Crystal	Space group	Theory	Result
RuCu3Al4	Cmmm, No. 65	MACE-MPA-0 (machine-learned potential)	volume of the conventional unit cell 211.2 Å³; number of atoms in the cell 16; volume per atom 13.20 Å³
Y3GaN4	R-3m	WC	volume of the conventional unit cell (hexagonal axes) 316.4 Å³; number of formula units Z 3
Y2H2ClI3	P3m1, No. 156	rVV10	volume of the conventional unit cell 200.2 Å³; number of formula units Z 1
Li2HgSn	F-43m, No. 216	PBEsol	volume of the conventional unit cell (16 atoms) 302.9 Å³
ScAuC2	Amm2	HSE06	volume of the conventional unit cell (Z = 2) 110.5 Å³; volume per atom 13.81 Å³
RbMnVI6	C2, No. 5	r²SCAN+U+rVV10	volume of the conventional unit cell 739.4 Å³; number of atoms in the cell 18
Zr28Ti8In8Pb5SnC20Bi6Te	Cm, No. 8	r2SCAN	volume of the conventional unit cell (154 atoms) 2952 Å³
InGa2Al3N6	P3m1, No. 156	PET-OMat-S (machine-learned potential)	volume of the conventional unit cell 142.2 Å³; number of formula units Z 1; volume per atom 11.85 Å³
PaTa2B3O12	P-1	r2SCAN	volume of the conventional unit cell (Z = 2) 343.1 Å³; volume per atom 9.530 Å³
MgAu2Sn	P4/mmm	r2SCAN	volume of the conventional unit cell 77.23 Å³; number of formula units Z 1
K2Sc2B2TeO10	P21/c, No. 14	r2SCAN	volume of the conventional unit cell 394.1 Å³; number of formula units Z 2
MgV4O10	P-1	r²SCAN+U	volume of the conventional unit cell (Z = 1) 182.0 Å³
CoCuAl2	P4/mmm, No. 123	r2SCAN	volume of the conventional unit cell 48.66 Å³; number of atoms in the cell 4
CsGaS3	P21/c, No. 14	r²SCAN+rVV10	volume of the conventional unit cell 565.2 Å³; number of atoms in the cell 20; volume per atom 28.26 Å³
AcCuSi3	I4mm, No. 107	PBEsol	volume of the conventional unit cell 182.3 Å³; number of formula units Z 2
Cu2GeS3	Imm2, No. 44	PBEsol	volume of the conventional unit cell 215.4 Å³; number of atoms in the cell 12
chalcopyrite ZnGeP2	I-42d, No. 122	PET-OMat-S (machine-learned potential)	volume of the conventional unit cell 327.6 Å³; number of atoms in the cell 16
high-temperature BaSiO3	-	r2SCAN	volume of the conventional unit cell (20 atoms) 321.5 Å³
zinc-blende AlAs	F-43m, No. 216	GFN1-xTB (tight binding)	volume of the conventional unit cell 173.7 Å³; number of formula units Z 4; volume per atom 21.71 Å³
TaPd6Cd	P4/mmm, No. 123	r2SCAN	volume of the conventional unit cell (Z = 1) 124.3 Å³
Cs2AuF	Cmcm, No. 63	r²SCAN+rVV10	volume of the conventional unit cell (Z = 4) 546.4 Å³
D03 Fe3Ge	-	PBEsol	volume of the conventional unit cell (16 atoms) 179.0 Å³
NbSiSb	P4/nmm, No. 129	MS1	volume of the conventional unit cell (Z = 2) 108.2 Å³; volume per atom 18.03 Å³
Mn3SnN	R-3m, No. 166	PBE	volume of the conventional unit cell (hexagonal axes, Z = 3) 189.0 Å³